Formula & Symmetry & Method & Result \\
\hline
BaZnAl & P-6m2 & DFT-r2SCAN & quadrupole coupling size (Zn) 13.0 MHz; highest NQR line (Zn) 3.90 MHz; field gradient Vzz (Al) 0.11 ×10²¹ V/m²; field gradient's asymmetry (Al) 0.00; quadrupole coupling size (Al) 0.388 MHz; highest NQR line (Al) 0.117 MHz \\
Cs2Ti(IO3)6 & R-3 & DFT-r2SCAN & quadrupole coupling size (Ti) 0.047 MHz; highest NQR line (Ti) 0.010 MHz; field gradient Vzz (I) -56.0 ×10²¹ V/m²; field gradient's asymmetry (I) 0.38; quadrupole coupling size (I) 931 MHz; highest NQR line (I) 272 MHz \\